compound  space group  case  theory  remark  result
Sc2MnAuC  No. 123  pressurized to 4 GPa  AM05  not the ground state  density of electronic states g(E) within roughly 0.2 eV on either side of the Fermi level 0.774 states/eV per atom; degree of spin polarisation around E_F -26.18 %; largest local spin magnetic moment μ_spin 2.388 Bohr magnetons
Lu2O2Se  P-3m1  -  r²SCAN  -  ρ 9.45 g/cm3; formation energy with respect to competing phases -75 meV/atom; cohesion energy 6.72 eV/atom
TaNbIn  No. 107  -  r²SCAN  -  electron occupation of the 5p subshell per indium atom 2.3; normalized first moment of the occupied In 5p projected density of states about E_F -2.68 eV
Ge5Si  P21  -  r²SCAN  -  formation enthalpy 0.20 eV/atom
Y2Pd2O7  No. 227  -  r²SCAN  -  energy above the hull (EAH) 0.0 meV/atom; cohesion energy 5.45 eV/atom; ρ 6.40 g/cm3
Y6SbS4  No. 63  -  r²SCAN  -  CIELAB lightness 73; CIE a* -1; yellowness (b*) 19; CIELAB chroma C* 19
Li3Mg2Cu3Ge2Si  Imm2  -  r2SCAN+rVV10  -  B_0 75 GPa
glassy Ti0.53Ta0.47O2.235  -  -  r2SCAN+rVV10  a learned potential made the glass  mass density 5.881 g/cm3; E 106.394 GPa; average coordination number of the cations 5.600; mean nearest-neighbour bond distance 1.948 Å; energy of formation -3.148 eV/atom